DFT results

ZnBe2Se3 (space group Cc, monoclinic), vanadium dopant on a zinc site, growth conditions giving the lowest defect formation energy
functional: r2SCAN with HSE06 band edges
E_f(q = +2, EF = E_VBM): 0.44 eV
E_f(q = +1, EF = E_VBM): 0.00 eV
E_f(q = 0, EF = E_VBM): 1.40 eV
E_f(q = -1, EF = E_VBM): 4.54 eV
E_f(q = -2, EF = E_VBM): 8.59 eV
E_f(q = -3, EF = E_VBM): 12.38 eV

Na2S2O3 (space group P21/c)
functional: r²SCAN
average volume of sodium atoms by Bader partitioning: 9.0 Å^3
average volume of sulfur atoms by Bader partitioning: 19.6 Å^3
average volume of oxygen atoms by Bader partitioning: 17.2 Å^3

AgCuPdF6 (space group P42nm, tetragonal)
functional: r²SCAN
remark: may be too low, without LO-TO splitting
highest lattice vibrational frequency: 454 cm⁻¹

CeHf3O8 (space group P-1, triclinic), yttrium dopant on a cerium site
functional: r2SCAN with HSE06 band edges
zero-phonon line energy E_ZPL for capture of an electron by the defect with charge 0: 2.99 eV
reorganisation energy λ for electron capture by a centre of charge 0: 0.95 eV
mean phonon energy Eph for capture of an electron by the 0 charge state: 46 meV
lower bound on the Huang–Rhys factor S for electron capture in charge state 0: 20.3
classical energy barrier to non-radiative electron capture by the defect in charge state 0: 1.10 eV
emission peak energy for radiative electron capture in charge state 0: 2.04 eV